Computed values

We ran r²SCAN on dihafnium sulfide (Hf2S) (No. 194) and found that its third-law entropy at 298.15 K is 98.58 J/(mol K).
When Al3PAsSb (P3m1) is calculated with PET-OMAD-S (machine-learned potential), the third-law entropy at 298.15 K is 168.78 J/(mol K).
We ran PBEsol on ZrAu2 (I4/mmm) and found that its third-law entropy at 298.15 K is 125.97 J/(mol K).
We ran PET-OMAD-S (machine-learned potential) on calcium thioaluminate (CaAl2S4) (No. 97) and found that its third-law entropy at 298.15 K is 188.86 J/(mol K).